DFT results

We ran PET-OMat-S (machine-learned potential) on Cr4IrRh3 (I4/mmm) and found that its bulk modulus B is 169 GPa. We ran r2SCAN on CaPt4Si2 (P4_2/mnm) and found that its bulk modulus B is 183 GPa.